With Stillinger-Weber (force field), we obtain for Hg2STe [P3m1] a volume of the unit cell of 232.1 Å³ and a number of formula units Z of 2.